Computed values

compound; space group; method; result
TeAsI; P21/m; PET-OMat-S+D3(BJ) (machine-learned potential); cell volume (Z = 2) 192.0 Å³
SrMg2Si2; I4/mmm; SCAN+rVV10; "cell volume 222.5 Å³; number of formula units Z 2; volume per atom 22.25 Å³"
Sr3MoO6; C2/m; r2SCAN; "cell volume 297.6 Å³; number of atoms in the cell 20"
Rh2GaGe; Fm-3m; HSE06; cell volume (Z = 4) 220.1 Å³
LaCu2SnGe; I4mm; LDA; cell volume (10 atoms) 188.9 Å³
Hf3WC4; Pm-3m; r2SCAN; "cell volume 94.48 Å³; number of formula units Z 1"
In2Ga3AlAs6; Cm; r2SCAN; "cell volume 590.8 Å³; number of formula units Z 2"
Y2HfTi3Ir4; C222; PBEsol; "cell volume 387.7 Å³; number of formula units Z 2"
GaAl2B3Sb6; P3m1; r2SCAN; cell volume (12 atoms) 281.6 Å³
ThZrSn; I4/mmm; r2SCAN+rVV10; cell volume (Z = 4) 328.0 Å³
Bi2RuAlO6; R-3m; r2SCAN; cell volume (hexagonal axes, Z = 3) 360.8 Å³
Zr2TiSiO8; I-4m2; PBEsol; cell volume (24 atoms) 277.3 Å³